First-principles data

CdZn2Te2Se in No. 36
functional: r²SCAN+rVV10
unit cell volume (Z = 4): 675.4 Å³

Mn12Ge4N3 in No. 83
functional: DFT (r2SCAN)
unit cell volume: 251.4 Å³
number of formula units Z: 1

Sc2NiIn2Sn4 in No. 65
functional: DFT (r2SCAN)
unit cell volume: 399.2 Å³
number of atoms in the cell: 18
volume per atom: 22.18 Å³

CsCl-type barium telluride
functional: DFT (r2SCAN)
unit cell volume: 76.42 Å³
number of atoms in the cell: 2
volume per atom: 38.21 Å³

CuAgGa4As2S4 in No. 21
functional: HISS
unit cell volume: 501.2 Å³
number of formula units Z: 2

Ca5Se4Te in No. 87
functional: DFT (r2SCAN)
unit cell volume: 550.7 Å³
number of formula units Z: 2

KPt2O4 in I41/a
functional: DFT (r2SCAN)
unit cell volume: 418.6 Å³
number of atoms in the cell: 28

CsMn(CN)3 in No. 225
functional: DFT (r2SCAN)
unit cell volume (64 atoms): 1016 Å³

La3YO6 in No. 156
functional: AM05
unit cell volume (10 atoms): 153.6 Å³

ZrVSiGe in No. 6
functional: PET-MAD-S 1.6 (machine-learned potential)
unit cell volume: 127.9 Å³
number of formula units Z: 2
volume per atom: 15.98 Å³

pyrite-type GeN2
functional: DFT (r2SCAN)
unit cell volume (Z = 4): 102.7 Å³
volume per atom: 8.559 Å³

CaBePH in No. 156
functional: DFT (r2SCAN)
unit cell volume: 54.38 Å³
number of atoms in the cell: 4
volume per atom: 13.60 Å³

Sr2CaRuO6 in Fm-3m
functional: HSEsol
remark: not the ground state
unit cell volume (40 atoms): 532.1 Å³
volume per atom: 13.30 Å³

TiVPtS6 in No. 8
functional: rev-vdW-DF2
unit cell volume: 331.3 Å³
number of atoms in the cell: 18

Sr4SnAs in No. 63
functional: r²SCAN+SOC
unit cell volume (Z = 4): 860.7 Å³
volume per atom: 35.86 Å³

Fe4AlGa3Ge4 in No. 107
functional: DFT (PBEsol)
unit cell volume: 335.9 Å³
number of formula units Z: 2